First-principles data

Calculations on Cr2F7 (space group #74) with r2SCAN+U yield a mass-specific isochoric heat capacity at 298 K of 0.744 J/g·K.
With DFT (PBEsol), we obtain for a (11-20)-oriented surface of Ba2NH (barium nitride hydride) (space group #164) (d_slab = 3.9 Å) a surface electron affinity of 1.00 eV.
With DFT (r2SCAN), we obtain for Y3RhPt2In2Sn (space group #38) a real part of the dielectric constant at a wavelength of 633 nm of 8.3 and an ε″(633 nm) of 18.
Calculations on holes in CdSb2O6 (space group P-31m) with r2SCAN + spin-orbit coupling yield a maximum power factor divided by relaxation time at 300 K of 25 ×10¹⁰ W/(m K² s), a maximum power factor divided by relaxation time at 600 K of 38 ×10¹⁰ W/(m K² s) and a maximum power factor divided by relaxation time at 900 K of 45 ×10¹⁰ W/(m K² s).
Calculations on NaHf2(AsO4)3 (space group #167) with DFT (r2SCAN) yield a CBM effective mass of 0.56 m₀.
Calculations on Li3Mn2USe6 (space group C2/m) with hybrid DFT (HSE06) yield a computed Eg (direct) of 1.19 eV.
With DFT (r2SCAN), we obtain for LaMnPdGe2 (space group #119) a μ_0M_s of 0.49 T and a spin polarisation at the Fermi level of 14 %.
Calculations on BaHfN2 (space group #129) (absolute temperature 300 K) with DFT (r2SCAN) yield a phonon thermal conductivity (κph) of 6.4 W/m-K, a monoisotopic lattice thermal conductivity of 6.5 W/m-K, a lattice contribution to the thermal conductivity with 100 nm grains of 4.9 W/m-K, a thermal diffusivity due to phonons of 3.4 mm²/s, a volumetric specific heat at constant volume of 1.91 MJ/(m³ K) and a mode-heat-capacity-weighted average anharmonic linewidth as a percentage of frequency of 1.7.
With r2SCAN+U, we obtain for CeU2O6 (space group #71) a solar absorptance of an opaque sample of 83 %, a visible light transmittance of a 10 nm film of 88 % and a mean interband ε″ (800–2500 nm) of 2.0.
Calculations on a cubic Ge(110)/monoclinic SrNb2O6(010) heterostructure with r2SCAN+rVV10 with HSE06 band edges yield a valence band offset of Ge with respect to SrNb2O6 of 4.28 eV and a conduction band offset of Ge with respect to SrNb2O6 of 0.44 eV.
With r2SCAN shifted to the HSE06 gap, we obtain for TaNbO5 (space group #9) a long-wavelength index of refraction of 2.18, a high-frequency relative permittivity of 4.74, an index of refraction at 589 nm of 2.24, a long-wavelength birefringence of 0.184, an optical birefringence at 589 nm of 0.209 and a V-number of 25.
Calculations on Ba2Ca6Ir (space group #225) with DFT (r2SCAN) yield a reflectance trough wavelength of 410 nm and a reflectivity at the bottom of the spectral dip of 41 %.